Calculated properties

Q: What does r²SCAN give for ordered In1.5Ga0.5O3 (No. 206)?
A: The NN Ga–O separation is 2.03 Å and the NN In–O separation is 2.13 Å.

Task: estimate the BEEF-vdW result for YInS3 (No. 161).
Answer: electron effective mass 0.42 mₑ

Q: What does r²SCAN give for AgZnIn2 (No. 166)?
A: The incompressibility is 61 GPa.

Task: estimate the r²SCAN+rVV10 result for Ag2CdSiTe4 (No. 121).
Answer: κ_lat along the a axis at 300 K from the phonon Boltzmann equation in r2SCAN 0.81 W/m-K, component of the lattice thermal conductivity tensor along b at 300 K (DFT-r2SCAN, BTE) 0.81 W/m-K, κph ∥ c (300 K, BTE, r2SCAN) 0.63 W/m-K, mean free path above which phonons carry half of the heat at 300 K (Boltzmann transport, r²SCAN) 14.8 nm, isotope-pure κph at T = 300 K, averaged over directions (BTE, r2SCAN) 0.76 W/m-K and four-phonon scattering fraction for heat-carrying modes at 300 K from the Boltzmann transport equation with r2SCAN 32.0 %

Q: What does r²SCAN give for Na6Ca3U2O12 (No. 5)?
A: The mean atomic volume is 14.2 A^3/atom.

Q: What does r²SCAN give for G-phase Mg6Ni16Si7?
A: The Mg-projected mean phonon frequency is 250 1/cm, the Ni-projected mean phonon frequency is 199 1/cm and the Si-projected mean phonon frequency is 318 1/cm.

Q: What does r²SCAN give for Pd7Cu (Fm-3m)?
A: The NN Pd–Cu separation is 2.74 Å and the NN Pd–Pd separation is 2.74 Å.

Task: estimate the r²SCAN with HSE06 band edges result for Mg at the Sc position in ordered Sc0.5Al0.5N (No. 26) (at the defect's most favorable μ limit) (remark: further charges may be stable).
Answer: E_f(q = +1, EF = E_VBM) 1.88 eV, E_f(q = 0, EF = E_VBM) 1.17 eV and E_f(q = -1, EF = E_VBM) 1.78 eV

Task: estimate the r²SCAN result for HfTa2N (P4/nmm) (at 2 GPa).
Answer: change in cell volume -0.892 %

Q: What does r²SCAN give for C-type gadolinium sesquioxide?
A: The phonon free energy Fph(50 K) is 53 meV atom⁻¹, the phonon free energy Fph(100 K) is 51 meV atom⁻¹, the phonon free energy Fph(200 K) is 40 meV atom⁻¹, the phonon free energy Fph(298 K) is 19 meV atom⁻¹, the phonon free energy Fph(600 K) is -81 meV atom⁻¹ and the phonon free energy Fph(1000 K) is -270 meV atom⁻¹.

Q: What does MS2 give for Cd2MgSe2Te (Imm2) (remark: doubtful: it includes the strain energy of another functional's geometry)?
A: The E_f is -0.72 eV atom⁻¹.

Task: estimate the WC result for Na3TaSe4 (No. 121) (remark: doubtful).
Answer: harmonic average of the effective mass of holes over crystal directions 3.395 mₑ

Q: What does r²SCAN give for 8H perovskite NaBa4Ru3O12?
A: The largest on-site spin moment (sphere-integrated) is 1.41 Bohr magnetons, the avg. spin splitting (VBM − 1 eV to VBM) is 0.002 eV, the average spin splitting within 1 eV above the conduction band minimum is 0.00 eV and the E(best non-AM order) − E(best AM order) is 5.8 meV per magnetic atom.

Q: What does r²SCAN give for BaZn2Ti2O7 (Imm2)?
A: The frequency of the strongest IR mode is 274 1/cm, the absolute infrared intensity of the most intense band is 4325 km/mol, the ΣI_IR is 13999 km/mol and the frequency of the highest polar LO mode is 814 1/cm.

Q: What does r²SCAN give for Na3POSe3 (No. 36)?
A: The E_f is -1.28 eV atom⁻¹.

Task: estimate the r²SCAN+rVV10 result for BaCaHf2O6 (No. 107).
Answer: mean atomic volume 14.1 A^3/atom